Simulation summary

We ran r²SCAN+rVV10 on Ba5SbP2 (I4/mcm, tetragonal) and found that its net μ_spin (SOC) is 0.97 μB per formula unit. We ran DFT-r2SCAN on Sc6PtSb2 (P-62m, hexagonal) and found that its net μ_spin (SOC) is 4.24 μB per formula unit. We ran DFT-r2SCAN on Ti5W (P-62m, hexagonal) and found that its net μ_spin (SOC) is 0.80 μB per formula unit. We ran DFT-r2SCAN on K2BaPu3O12 (P-1) and found that its net μ_spin (SOC) is 1.87 μB per formula unit.